DFT results

## ScSiB₃O₈ (P2₁2₁2₁, No. 19)
r2SCAN results
total magnetic moment per formula unit: 0.00 μB

## CsNaAc2O4 (P63/mmc)
r2SCAN results
magnetic moment per formula unit: 0.00 μB

## FeNi6 (I4/mmm)
r2SCAN results
remark: another spin order may be lower
total spin moment: 7.19 μB per formula unit

## Ca2Co2Si (C2/c)
r2SCAN results
magnetic moment: 0.00 μB per formula unit

## La₂Ni₈RhAl (Cmmm, No. 65)
r2SCAN results
total spin moment: 2.07 μB per formula unit

## Mn3Pt12Si (P4/mmm)
r2SCAN results
magnetic moment: 14.07 μB/formula unit

## Sr₂Fe₂OS₂Cl₂ (I4/mmm, No. 139)
LDA results
remark: another spin order may be lower
magnetic moment: 7.89 μB/formula unit

## YRu₃Si₂ (P6/mmm, No. 191)
r2SCAN results
remark: the magnetic order is undecided
magnetic moment: 0.95 μB per formula unit

## Ti₂CrN₃ (I4/mmm, No. 139)
HSE06 results
remark: other calculations of this phase find no net moment
net moment per formula unit: 1.93 μB

## CuIn₂WO₄ (P2/m, No. 10)
r2SCAN results
net moment per formula unit: 0.00 μB

## L12 PtAu₃
r2SCAN results
magnetic moment: 0.00 μB/formula unit

## Nb₂Mn₃Ge (R-3m, No. 166)
r2SCAN results
remark: other calculations of this phase find no net moment
net moment: 4.91 μB/formula unit

## Ba₃LaFe₂O₉ (P-3m1, No. 164)
r²SCAN+U results
magnetic moment: 7.00 μB/formula unit

## SiTe₂ (Ibam, No. 72)
r2SCAN results
net magnetic moment per f.u.: 0.00 μ_B

## Hf₃Fe₂Co (P4/mmm, No. 123)
r2SCAN results
total magnetic moment per formula unit: 0.00 μB

## CoNi4Cu5 (C2/m)
HISS results
magnetic moment: 4.14 μB/formula unit

## LiAu(OH)₂ (Pccm, No. 49)
r²SCAN+D4 results
net moment: 0.00 μB/formula unit

## Ca₇LaCo₈N₈ (I-4m2, No. 119)
r2SCAN results
magnetic moment: 0.00 μB per formula unit

## Ca₃(TeO₃)₂Br₂ (C2/m, No. 12)
r²SCAN+rVV10 results
total spin moment per formula unit: 0.00 μB

## URhSi (P-62m, No. 189)
r2SCAN results
remark: the magnetic order is undecided
total spin moment per formula unit: 0.00 μB

## CoFe₃V₂(PO₄)₆ (P1, No. 1)
r²SCAN+U results
magnetic moment: 1.00 μB per formula unit

## Rh₈In (I4/mmm, No. 139)
r2SCAN results
net moment per formula unit: 3.50 μB

## LuZrTi₄Co₆ (I4/mmm, No. 139)
rMS-RPBEl results
remark: another spin order may be lower
total magnetic moment: 4.99 μB per formula unit

## CsRb(SCN)₂ (Pmm2, No. 25)
PBEsol results
net moment per formula unit: 0.00 μB

## SrCu2B2O6 (I4/mcm)
PBEsol0 results
remark: not the ground state
magnetic moment: 2.00 μB/formula unit

## MnFeS₂ (Pna2₁, No. 33)
r2SCAN results
net magnetic moment: 1.0 μB/formula unit

## Fe₅Ni (P4/mmm, No. 123)
r²SCAN+SOC results
remark: not the ground state
net moment per formula unit: 14.43 μB

## Na₂Pt₂Ge (C2/c, No. 15)
vdW-DF3-opt2 results
total magnetic moment: 0.00 μB per formula unit

## LuUOs₄ (F-43m, No. 216)
r2SCAN results
magnetic moment: 0.00 μB per formula unit

## Na₃Ti₄O₈ (R-3m, No. 166)
r2SCAN results
remark: the magnetic order is undecided
magnetic moment: 0.00 μB per formula unit

## AlGeTe₃ (P-31m, No. 162)
r2SCAN results
magnetic moment: 0.00 μB/formula unit

## CuNi₅O₈ (R-3m, No. 166)
r2SCAN results
remark: another spin order may be lower
total spin moment: 0.95 μB per formula unit